Simulation summary

When Na2Ba6Si4O15 (P21/c) is calculated with r2SCAN meta-GGA, the bulk modulus is 82 GPa. We ran r2SCAN meta-GGA on BaGa2GeS6 (P1) (remark: signs depend on the cell's orientation) and found that its second-harmonic coefficient (d31) is 4.89 pm/V, its second-harmonic coefficient (d32) is -4.05 pm/V, its second-harmonic coefficient (d14) is 3.82 pm/V and its second-harmonic coefficient (d13) is 3.68 pm/V. When K2CdZrO4 (I-4) (on the lattice of K2CdTiO4) is calculated with DFT (PBEsol), the lowest optical phonon at the zone centre (negative if imaginary) is 102.8 cm⁻¹, the mean electronic relative permittivity is 3.356, the long-wavelength refractive index (mean over directions) is 1.832 and the birefringence (extraordinary less ordinary index) is -0.031. When Y2ScSnC (P4/mmm) is calculated with r2SCAN meta-GGA, the states at the Fermi level per eV per atom of its element (Y 4d) is 0.66, the states at the Fermi level per eV per atom of its element (Sc 3d) is 0.85, the states at the Fermi level per eV per atom of its element (Sn 5s) is 0.003, the states at the Fermi level per eV per atom of its element (Sn 5p) is 0.016 and the states at the Fermi level per eV per atom of its element (C 2p) is 0.038. When Zn2(OH)3Cl (Pnma) is calculated with r2SCAN shifted to the HSE06 gap, the onset of direct absorption at 1 per μm is 6.13 eV, the theoretical onset above band gap is 1.36 eV, the onset of direct absorption at 10 per μm is 6.71 eV, the direct absorption at 589 nm is 0.00 per μm and the efficiency of an ideal solar cell 0.5 μm thick by direct absorption is 0.0 %. When Pr2ScRhO6 (P21/c) is calculated with HSE06 hybrid DFT (remark: 4f levels left out), the theoretical least direct gap is 3.68 eV. We ran HSE06 hybrid DFT on C9H14CdN3NaO10 (P-1) and found that its theoretical band gap is 6.28 eV. When Ti4C (R-3m) is calculated with r2SCAN meta-GGA, the field gradient Vzz (C) is 0.30 ×10²¹ V/m² and the field gradient's asymmetry (C) is 0.09. When WC-type MoP(10-10) on α-MoB(001) is calculated with r2SCAN+rVV10, the work of separation is 2.72 J/m², the shortest distance across is 2.48 Å and the contact potential is 0.717 eV. We ran r2SCAN+U+rVV10 on K2TlCrBr6 (P2_1/c) and found that its mean electron mass is 19.00 m_e. When C10H6O4 (Fdd2) is calculated with r2SCAN+rVV10, the hole mass (along c) is 4.0 m_e, the hole mass (along b) is 7.7 m_e and the hole mass (along a) is 37 m_e. We ran DFT-LDA on PdGaSn (F-43m) (on the lattice of PdAlSn) (remark: without LO-TO splitting) and found that its top optical phonon is 175 cm-1. We ran r2SCAN meta-GGA on Ca2Rh4ZnGa3 (P-4m2) and found that its quadrupole coupling size (Zn) is 2.73 MHz and its highest NQR line (Zn) is 0.819 MHz. When CsMgBeI5 (P1) is calculated with r2SCAN meta-GGA, the mean electron mass is 0.35 m_e. When TiCoCu (Cmcm) is calculated with SevenNet-l3i5 (machine-learned potential), the energy of formation is -0.32 eV/atom. We ran dielectric-dependent PBE0 on the amorphous Y0.8Nb0.2O1.7/GaN interface (remark: a learned potential made the glass) and found that its theoretical insulator gap is 5.603 eV. We ran r2SCAN+U on LiCuO2 (Fd-3m) and found that its shear modulus is 84 GPa and its Young's modulus is 209 GPa. When an Al-for-Mg substitution (AlMg) in CuMg2InS4 (I-42m) (in the growth that favours it most) is calculated with r2SCAN with HSE06 band edges (remark: further charges may be stable), the formation energy with Fermi level at valence band top (charge +1) is -1.20 eV and the formation energy with Fermi level at valence band top (charge -1) is 4.04 eV. When bcc W(110) on hexagonal Mg(0001) is calculated with r2SCAN+rVV10, the work of separation is 2.72 J/m², the shortest distance across is 2.73 Å and the contact potential is 1.10 eV. When MnNiAs6 (C2/m) is calculated with r2SCAN meta-GGA, the elastic constant (C46) is 0.6 GPa. We ran r2SCAN meta-GGA on Rh4CuGa3 (R-3m) and found that its absorption of a small sphere in water (400 to 700 nm) is 16 μm²/μm³ and its absorption of a small sphere in water (700 to 1350 nm) is 6.5 μm²/μm³. We ran r2SCAN+rVV10 with HSE06 band edges on cubic BAs(110) covered by orthorhombic Cu3Sn(100) (remark: this method failed a lab check: a barrier's change between two metals on one substrate) and found that its electron barrier is 1.34 eV and its hole barrier is 0.41 eV. We ran r2SCAN+rVV10 on non-crystalline HfAlLaOx (Hf:Al:La = 51:34:15) (remark: a learned potential made the glass) and found that its electronic dielectric constant is 3.88 and its static dielectric constant is 17.1. We ran r2SCAN meta-GGA on ScGaBr6 (Fm-3m) and found that its volume is 34.7 Å³/atom. We ran r2SCAN meta-GGA on Ba3Y2O5Br2 (I4/mmm) and found that its hole mass (in the ab plane) is 1.1 m_e and its hole mass (along c) is 34 m_e. When CaTl2Se2O8 (R-3m) is calculated with HSE06 hybrid DFT (remark: doubtful), the mean electron mass is 1.13 m_e. We ran r2SCAN meta-GGA on LaPtZn3 (Cmcm) and found that its unscreened plasma energy of free electrons is 3.70 eV, its least unscreened plasma energy over polarisations is 2.72 eV, its lowest plasmon is 11.66 eV, its plasmonic quality −ε1/ε2 at 633 nm is 0.48, its sunlight absorbed by an opaque piece is 35 % and its daylight through a 10 nm film is 28 %. When Al2BiSbTe4 (P2/m) (at 2 GPa) is calculated with MACE-MPA-0 (machine-learned potential) (remark: doubtful: it relaxed to a cell whose proportions differ from the given one's by over 8%; without LO-TO splitting), the top optical phonon is 251 cm-1. We ran r2SCAN meta-GGA on the (110) surface of Dy2O3 (Ia-3) (ending in DyO2 over O, from the bulk band edges) (remark: 4f levels left out) and found that its surface ionization energy is 5.34 eV. We ran r2SCAN+rVV10 on cubic HfO2(111) on zircon-type CaCrO4(100) and found that its work of separation is 1.01 J/m², its shortest distance across is 2.14 Å and its interface dipole is 0.08 eV. We ran r2SCAN meta-GGA on MgScZrTi2N5 (R3m) and found that its net moment is 0.00 μB/atom. When In4GaN5 (R3m) is calculated with DFT (PBEsol), the energy of formation is -0.06 eV/atom.